Calculated properties

formula & space group & case & method & remark & defect formation energy [eV] \\
\hline
FeTa3S6 & P6322 & neutral Fe vacancy, Fe-rich & DFT-r2SCAN & - & 0.64 \\
Al$_5$C$_3$N & P6$_3$mc & neutral carbon vacancy, Wyckoff position 2b at (1/3, 2/3, 0.98), in the C-rich limit & DFT-r2SCAN & - & 2.76 \\
BaEr$_2$Se$_4$ & Pnma & neutral selenium vacancy, selenium chemical potential at its upper limit & r2SCAN+rVV10 & - & 4.74 \\
TiAlN & I$\bar{4}$m2 & neutral aluminum vacancy, 30-site supercell, all Δμ = 0 relative to the elemental phases & PET-OMat-S (machine-learned potential) & - & 1.23 \\
MgCd$_6$Se$_6$Te & R3m & neutral cadmium vacancy (site 5 of 6), 42-site supercell, all Δμ = 0 relative to the elemental phases & MACE-MPA-0 (machine-learned potential) & - & 2.22 \\
Y8Ge3TeSe4 & R-3m & neutral Y interstitial, 32-atom cell, from the pure elements & MACE-MPA-0 (machine-learned potential) & - & 4.18 \\
CaNi$_2$Si & P6$_3$/mmc & neutral nickel vacancy, nickel chemical potential at its upper limit & DFT-r2SCAN & - & 0.93 \\
La$_8$SiSb$_5$ & I$\bar{4}$ & neutral lanthanum vacancy (9-fold site), 28-site supercell, all Δμ = 0 relative to the elemental phases & r2SCAN+SOC & doubtful: it includes the strain energy of another functional's geometry & 1.64 \\
Pd$_5$InSe & P4/mmm & neutral palladium vacancy, under Pd-rich conditions, 4i site with fractional coordinates 0, 0.5, 0.28 & DFT-r2SCAN & - & 0.62 \\
IrAsTe & P213 & neutral Ir-on-Te antisite, 48-atom cell, from the pure elements & MACE-MPA-0 (machine-learned potential) & - & 3.19 \\
inverse perovskite Sr$_3$GeO & Pnma & neutral germanium vacancy, germanium chemical potential at its upper limit & r2SCAN+rVV10 & - & 3.64 \\
Ta2NbWC3 & R3m & neutral Ta-on-W antisite, 28-atom cell, from the pure elements & DFT-HSE06 & doubtful: it includes the strain energy of another functional's geometry & -1.35 \\
srebrodolskite (Ca$_2$Fe$_2$O$_5$) & - & neutral calcium vacancy, calcium chemical potential at its upper limit & r2SCAN+U & - & 7.56 \\
cubic pyrochlore Ca$_2$Ta$_2$O$_7$ & - & neutral oxygen vacancy, lattice site 8a (0.12 0.12 0.12), μ_O at the O-rich limit & DFT-r2SCAN & - & 6.20 \\
In$_2$Ga$_2$P$_3$As & Amm2 & neutral oxygen interstitial, 32-site supercell, all Δμ = 0 relative to the elemental phases & DFT-HSE06 & doubtful: it includes the strain energy of another functional's geometry & -1.44 \\
La2Pd4Zn3In & P-4m2 & neutral La interstitial, 30-atom cell, from the pure elements & r2SCAN+SOC & doubtful: the cell's symmetry or starting geometry may have kept it from a lower structure & 3.25 \\
Rh$_2$Sn & Pnma & neutral rhodium vacancy, Wyckoff 4c, x = 0.17, y = 0.25, z = 0.57, rhodium-rich & DFT-r2SCAN & - & 0.56 \\
Cs$_2$OsO$_2$F$_4$ & C2/m & neutral oxygen vacancy, 36-site supercell, all Δμ = 0 relative to the elemental phases & r2SCAN+D3(BJ)-ATM & - & 3.38 \\
IrCu2Al3 & P4/mmm & neutral Cu vacancy, 24-atom cell, from the pure elements & BLYP & doubtful: it includes the strain energy of another functional's geometry & -0.46 \\
Cd2GeSe4 & I-42m & neutral Se vacancy, 35-atom cell, from the pure elements & DFT-PBEsol & - & 1.70 \\
Mg$_3$HgZn$_4$Te$_8$ & P3m1 & neutral zinc vacancy (site 1 of 4), 48-site supercell, all Δμ = 0 relative to the elemental phases & DFT-PBEsol & - & 2.55 \\
In$_3$GaTeS$_3$ & Pm & neutral indium-on-gallium antisite, 32-site supercell, all Δμ = 0 relative to the elemental phases & DFT (LDA) & doubtful: it includes the strain energy of another functional's geometry & -0.13 \\
Ge$_4$SSe$_3$ & Pc & neutral selenium-on-sulfur antisite, 32-site supercell, all Δμ = 0 relative to the elemental phases & PET-OMat-S (machine-learned potential) & doubtful: it includes the strain energy of another functional's geometry & 0.09 \\
Ga2AlN3 & Cc & neutral Ga vacancy (site 1 of 2), 36-atom cell, from the pure elements & DFT-HSE06 & doubtful: it includes the strain energy of another functional's geometry & 7.85 \\
HfSnS$_2$Te$_2$ & P3m1 & neutral tellurium-on-tin antisite (next to 6 Te), 36-site supercell, all Δμ = 0 relative to the elemental phases & PET-MAD-S 1.6 (machine-learned potential) & doubtful: it includes the strain energy of another functional's geometry & 1.13 \\
TiPdSi & Pnma & neutral silicon vacancy, silicon chemical potential at its upper limit & DFT-r2SCAN & - & 3.21 \\
In$_3$GaP$_4$ & P$\bar{4}$3m & neutral indium vacancy, indium chemical potential at its upper limit & DFT-r2SCAN & ends as P on In's site beside a vacancy of P & 3.93 \\
MgAu6Ag & P-6m2 & neutral Au vacancy (site 2 of 2), 24-atom cell, from the pure elements & DFT-HSE06 & doubtful: it includes the strain energy of another functional's geometry & 0.67 \\
YCu$_2$Sb$_2$S$_2$O$_4$ & I4/mmm & neutral copper vacancy, 44-site supercell, all Δμ = 0 relative to the elemental phases & HSE06+D3(BJ) & doubtful: it includes the strain energy of another functional's geometry & 1.67 \\
MoAs & P3m1 & neutral As interstitial, 36-atom cell, As-rich & DFT-PBEsol & - & 5.37 \\
Hf$_3$Cu$_4$Ge$_2$ & P$\bar{6}$2m & neutral hafnium vacancy, hafnium chemical potential at its upper limit & DFT-r2SCAN & - & 2.74 \\
Hf$_4$S$_2$Se$_5$Te & P3m1 & neutral selenium-on-sulfur antisite (site 2 of 2), 48-site supercell, all Δμ = 0 relative to the elemental phases & DFT-r2SCAN & doubtful: it includes the strain energy of another functional's geometry & 0.42 \\